Computed values

We ran r2SCAN on rhombohedral Ti2MgO4 [R3m] (wavelength: 633, thickness: 10) and found that its difference in %R between polarizations (λ = 633 nm) is 69 points, its average 400–700 nm optical absorption per particle volume for a small spherical nanoparticle in water is 9.2 μm² per μm³, its average 700–1350 nm optical absorption per particle volume for a small spherical nanoparticle in water is 23.2 μm² per μm³ and its ⟨ε2^inter⟩ (λ = 800–2500 nm) is 12.6. When tetragonal Pt2LaO4 [I41/a] is calculated with r2SCAN, the difference in %R between polarizations (λ = 633 nm) is 10 points, the ⟨ε2^inter⟩ (λ = 800–2500 nm) is 6.2, the average 700–1350 nm optical absorption per particle volume for a small spherical nanoparticle in water is 23.2 μm² per μm³ and the average 400–700 nm optical absorption per particle volume for a small spherical nanoparticle in water is 4.8 μm² per μm³.